r2SCAN predicts that KYSiS4 [P21] has a ΔHf of -1.65 eV/atom.